First-principles data

| formula | symmetry | case | theory | remark | result | observed |
|---|---|---|---|---|---|---|
| HfNbMo2N4 | P3m1 | - | SevenNet-l3i5 (machine-learned potential) | - | minimum optical phonon frequency ω_min at the Γ point (imaginary modes negative) -133.3 cm-1 | - |
| hexagonal Pd2Ga3 | P63/mmc | - | PET-OMat-S (machine-learned potential) | - | minimum optical phonon frequency ω_min at the Γ point (imaginary modes negative) 58.71 cm-1 | - |
| Mg2SiO4 | P-3m1 | +2.4% uniaxial strain along [1-100] | PBEsol | - | minimum optical phonon frequency ω_min at the Γ point (imaginary modes negative) 146.3 cm-1; average high-frequency dielectric constant 2.892; n_avg (long-wavelength limit, mean over directions) 1.700 | unstrained Mg2SiO4 (forsterite): refractive index 1.67 (at 589 nm, single value for birefringent crystal) |
| tetragonal ordered Cd0.8Zn0.2O | I4 | - | MACE-MPA-0 (machine-learned potential) | - | minimum optical phonon frequency ω_min at the Γ point (imaginary modes negative) 102.9 cm-1 | - |
| BaRh3B2 | P6/mmm | +1% biaxial strain in the (0001) plane | HSE06 | - | minimum optical phonon frequency ω_min at the Γ point (imaginary modes negative) 83.31 cm-1 | - |
| tetragonal RuNiZn2 | P4/mmm | - | HSE06 | - | minimum optical phonon frequency ω_min at the Γ point (imaginary modes negative) 170.1 cm-1 | - |
| AgCuAl2Se4 | I-42m | - | BEEF-vdW | - | minimum optical phonon frequency ω_min at the Γ point (imaginary modes negative) 50.48 cm-1 | - |
| orthorhombic Zr2Ni2Sn | Cmmm | +1.5% equibiaxial strain in (010) | HSE06 | - | minimum optical phonon frequency ω_min at the Γ point (imaginary modes negative) 86.34 cm-1 | - |
| monoclinic Bi2Ge2O7 | C2/m | under 12 GPa pressure | r2SCAN | - | minimum optical phonon frequency ω_min at the Γ point (imaginary modes negative) 78.86 cm-1; average high-frequency dielectric constant 4.844; n_avg (long-wavelength limit, mean over directions) 2.201 | - |
| monoclinic Cu2AgAu | P2/m | lattice fixed to that of Pd2AgAu | HSE06 | - | minimum optical phonon frequency ω_min at the Γ point (imaginary modes negative) 42.76 cm-1 | - |
| tetragonal Ru2Si | I4/mmm | lattice fixed to that of Pt2Si | PBEsol | - | minimum optical phonon frequency ω_min at the Γ point (imaginary modes negative) 136.1 cm-1 | - |
| tetragonal MgPtIn | I4mm | - | PBEsol | - | minimum optical phonon frequency ω_min at the Γ point (imaginary modes negative) 109.9 cm-1 | - |
| trigonal ordered GaTe0.75Se0.25 | P3m1 | - | HSE06+D3 | - | minimum optical phonon frequency ω_min at the Γ point (imaginary modes negative) 16.53 cm-1 | - |
| MgZnCd2Te4 | Cm | -3% biaxial strain in the (010) plane | r2SCAN | - | minimum optical phonon frequency ω_min at the Γ point (imaginary modes negative) 28.86 cm-1; average high-frequency dielectric constant 6.877; n_avg (long-wavelength limit, mean over directions) 2.622 | - |
| tetragonal Ru2Cu3 | I4/mmm | - | PBEsol | - | minimum optical phonon frequency ω_min at the Γ point (imaginary modes negative) 91.79 cm-1; phonon-limited in-plane resistivity ρ_ab at 300 K 15.63 uOhm cm; e-ph resistivity at 300 K (I ∥ c) 69.89 uOhm cm; electron-phonon coupling constant λ 0.797; electron MFP at 300 K 3.255 nm | - |
| rhombohedral ordered CdS0.25Se0.25Te0.5 | R3m | -1% equibiaxial strain in (0001) | r2SCAN | - | minimum optical phonon frequency ω_min at the Γ point (imaginary modes negative) 23.18 cm-1 | - |
| orthorhombic Ga4PAs2Bi | Amm2 | - | PBEsol | - | minimum optical phonon frequency ω_min at the Γ point (imaginary modes negative) 27.64 cm-1; orientation-averaged phonon thermal conductivity at 300 K 9.096 W/mK; average lattice thermal conductivity of the isotopically pure crystal at 300 K 9.198 W/mK | - |
| TiPtHg | P4/nmm | - | r2SCAN | - | minimum optical phonon frequency ω_min at the Γ point (imaginary modes negative) 42.08 cm-1 | - |
| monoclinic silica | C2 | (010)-plane biaxial strain: -2.4%, cell clamped out of plane | HISS | - | minimum optical phonon frequency ω_min at the Γ point (imaginary modes negative) 37.12 cm-1 | - |
| orthorhombic SrGeO2 | Pmmn | - | PBEsol | - | minimum optical phonon frequency ω_min at the Γ point (imaginary modes negative) 63.24 cm-1; average high-frequency dielectric constant 4.048; n_avg (long-wavelength limit, mean over directions) 2.012 | - |
| rhombohedral SnIrF6 | R-3 | - | r2SCAN | - | minimum optical phonon frequency ω_min at the Γ point (imaginary modes negative) 103.9 cm-1 | - |
| In4N2PAs | R3m | - | PBEsol | - | minimum optical phonon frequency ω_min at the Γ point (imaginary modes negative) 31.66 cm-1 | - |
| hexagonal Al2InP3 | P6322 | -3.6% equibiaxial strain in (10-10) | r2SCAN | doubtful | minimum optical phonon frequency ω_min at the Γ point (imaginary modes negative) -52.31 cm-1 | - |
| Ti3InN | Pm-3m | +1% biaxial strain in the (001) plane | PET-OMat-S (machine-learned potential) | - | minimum optical phonon frequency ω_min at the Γ point (imaginary modes negative) 154.5 cm-1 | - |